Computed values

La2IrRu2Ni (C2/m) by GGA-PBEsol -> volume of the unit cell (Z = 2) 212.6 Å³, volume per atom 17.72 Å³
cubic Cu3Ga (Pm-3m, No. 221) by AM05 -> volume of the unit cell (Z = 1) 48.13 Å³
trigonal Hf2CAs2 (P-3m1, No. 164) by r²SCAN -> volume of the unit cell (5 atoms) 95.00 Å³
tetragonal ZrVF6 (I4/mmm, No. 139) by GGA-PBEsol -> volume of the unit cell (16 atoms) 263.7 Å³
cubic LiMgIrH6 (P-43m, No. 215) by r²SCAN -> volume of the unit cell 292.3 Å³, number of formula units Z 4
cubic Ca3SbP (Pm-3m, No. 221) by r2SCAN+rVV10 -> volume of the unit cell 153.5 Å³, number of formula units Z 1
monoclinic Na3Tl5S8 (C2, No. 5) by r²SCAN -> volume of the unit cell 814.7 Å³, number of formula units Z 2, volume per atom 25.46 Å³
trigonal InGaAlN3 (P3m1, No. 156) by SevenNet-l3i5 (machine-learned potential) -> volume of the unit cell (Z = 1) 76.51 Å³, volume per atom 12.75 Å³
Al2TeSe (R3m) by PET-OMat-S+D3(BJ) (machine-learned potential) -> volume of the unit cell (hexagonal axes) 328.5 Å³, number of formula units Z 3, volume per atom 27.38 Å³
rhombohedral Sb2Te3 (R-3m, No. 166) by PET-MAD-S 1.6+D3(BJ) (machine-learned potential) -> volume of the unit cell (hexagonal axes, 15 atoms) 493.3 Å³
trigonal Sc2Zr3N4 (P-3m1, No. 164) by LDA -> volume of the unit cell (9 atoms) 112.2 Å³, volume per atom 12.47 Å³
tetragonal Sc4Mo4Sn3Ge (I4mm, No. 107) by PET-OMat-S (machine-learned potential) -> volume of the unit cell (24 atoms) 477.1 Å³